First-principles data

Calculations on Ca6NbO8 (Cmmm) (gap: G0W0, wavelength: 589, thickness: 500) with an independent-particle absorption spectrum (r2SCAN, shifted to G0W0's gap) yield a calculated height of the onset of absorption above the band gap of 1.15 eV, a refractive index at 589 nm of 2.03 and a birefringence at 589 nm of 0.359.